* C26H36N2O10Zn (C2): HSE06 calculated smallest direct band-gap energy Eg,dir 5.04 eV, calculated electronic band gap Eg with SOC included 5.02 eV
* europium yttrium nickel germanide EuYNi2Ge4 (Amm2): r2SCAN plasma energy 3.41 eV, vF,rms 3.92 ×10⁵ m/s, interconnect figure of merit ρλ 18.2 ×10⁻¹⁶ Ω m², minimum plasma energy ħω_p 2.78 eV, largest principal value of ωp 3.83 eV, electrical resistivity times electron mean free path (ρ·λ) for transport along the best axis 14.5 ×10⁻¹⁶ Ω m²
* intermetallic SrLaIr4 (F-43m): r2SCAN Sr 4d partial density of states at the Fermi level per eV per Sr atom 0.16, La 5d partial density of states at the Fermi level per eV per La atom 0.28, La 4f partial density of states at the Fermi level per eV per La atom 0.063, Ir 5d partial density of states at the Fermi level per eV per Ir atom 1.38
* ferroelectric LiNbO3, oxygen self-interstitial (O_{i}): HSE06 ε(2+/+) − Ev 1.69 eV, Ec − ε(2+/+) 3.44 eV, ε(+/0) − Ev 1.78 eV, Ec − ε(+/0) 3.34 eV, ε(0/2−) − Ev 2.90 eV, Ec − ε(0/2−) 2.22 eV
* lithium beryllium phosphide LiBeP (P63/mmc): LDA orientationally averaged effective hole mass (harmonic average) 0.452 m₀
* copper telluride Cu2Te (Cmcm), under biaxial strain of +1% in the (010) plane: LDA D(E) averaged from about 0.2 eV below to about 0.2 eV above EF 0.417 states/eV per atom
* hafnium titanium tin carbide HfTiSnC (P-3m1), Mössbauer hyperfine parameters of 119Sn: r2SCAN Sn isomer shift relative to CaSnO3 or SnO2 2.03 mm/s, tin quadrupole splitting Δ 2.40 mm/s, electric field gradient Vzz at Sn -29.0 ×10²¹ V/m², asymmetry parameter of the electric field gradient at Sn 0.00
* vanadium copper nitride V3CuN (Pm-3m): SOGGA11 lowest q = 0 optical phonon frequency ν_opt (minus sign if imaginary) 184.0 cm^-1
* B3PAsSb (Cm): HLE17 orientationally averaged effective hole mass (harmonic average) 0.275 m₀
* Y4SbSe3 (I4/mmm): r2SCAN+rVV10 11 component of the elastic stiffness tensor in Voigt notation 197 GPa, 12 component of the elastic stiffness tensor in Voigt notation 20.6 GPa, 13 component of the elastic stiffness tensor in Voigt notation 21.0 GPa, 33 component of the elastic stiffness tensor in Voigt notation 200 GPa, 44 component of the elastic stiffness tensor in Voigt notation 22.9 GPa, 66 component of the elastic stiffness tensor in Voigt notation 22.8 GPa
* zinc titanium nitride ZnTi4N3 (P63/mmc): r2SCAN a-axis resistivity at 300 K 60 μΩ-cm, c-axis resistivity at 300 K 88 μΩ-cm
* SrTe3O8 (P42/m): HSE06 calculated smallest direct band-gap energy Eg,dir 3.76 eV